First-principles data

We ran HSE06 on Sc3IrO6 in R-3 and found that its volume of the unit cell (hexagonal axes, 60 atoms) is 699.0 Å³ and its volume per atom is 11.65 Å³.

We ran LDA on ScPb2NbO6 in Amm2 and found that its unit cell volume (Z = 2) is 264.4 Å³.

When tetragonal Ba₄ZnIn₃ in P4/mmm is calculated with r2SCAN, the cell volume is 301.1 Å³, the number of formula units Z is 1 and the volume per atom is 37.64 Å³.

We ran r2SCAN on La8Ga2Ge in C2/m and found that its unit cell volume (22 atoms) is 676.5 Å³.

We ran PET-OMat-S (machine-learned potential) on monoclinic ordered Sr₀.₅Ca₀.₅Zn₂P₂ in C2/m and found that its cell volume is 404.0 Å³, its number of atoms in the cell is 20 and its volume per atom is 20.20 Å³.

We ran r2SCAN on monoclinic GeCSi₆ in Cm and found that its cell volume V is 289.3 Å³, its number of formula units Z is 2 and its volume per atom is 18.08 Å³.

We ran r²SCAN+U on spinel manganese(IV) oxide and found that its unit cell volume is 525.6 Å³ and its number of atoms in the cell is 48.

When triclinic Pd₂Ni₁₃ in P1̄ is calculated with PBEsol, the unit cell volume (15 atoms) is 165.2 Å³.

We ran PBEsol on orthorhombic CsMg₂Pb₂As₃ in Pmmm and found that its volume of the unit cell is 243.1 Å³, its number of formula units Z is 1 and its volume per atom is 30.39 Å³.

We ran r²SCAN+U on monoclinic Bi₂MnScO₆ in C2/c and found that its cell volume is 523.2 Å³ and its number of atoms in the cell is 40.

When orthorhombic NbWS₄ in Cmmm is calculated with PBEsol, the volume of the conventional unit cell (Z = 2) is 226.0 Å³.

When ZrNH in F-43m is calculated with HSE06, the volume of the unit cell (Z = 4) is 124.0 Å³.

When MgHfPd2 in Fm-3m is calculated with r2SCAN, the cell volume is 271.7 Å³ and the number of atoms in the cell is 16.

We ran HSE06 on rhombohedral SrHf(BO₃)₂ in R3̄ and found that its volume of the unit cell (hexagonal axes, Z = 3) is 366.0 Å³ and its volume per atom is 12.20 Å³.

We ran HSEsol on orthorhombic magnesium selenate (MgSeO₄) in Cmcm and found that its volume of the conventional unit cell is 285.6 Å³ and its number of formula units Z is 4.

When RbK3O2 in P-4m2 is calculated with r2SCAN, the unit-cell volume is 135.8 Å³ and the number of formula units Z is 1.